DFT results

PBEsol gives TlPtAsO6 (P312) a unit cell volume of 106.4 Å³, a number of atoms in the cell of 9 and a volume per atom of 11.82 Å³. r²SCAN gives Na4BiPu3S8 (R-3m) a unit cell volume (hexagonal axes, 48 atoms) of 1146 Å³.